Calculated properties

HISS gives BaO2 in Immm a lowest optical phonon at the zone centre (negative if imaginary) of 138.5 cm⁻¹.